DFT results

formula & symmetry & functional & separation of the n-type and p-type Fermi-level pinning energies [eV] \\
\hline
TiBa4P4 & P-43n, #218 & derived from HSE06, and from the study of doping limits (r2SCAN, against HSE06's band edges) & 1.55 \\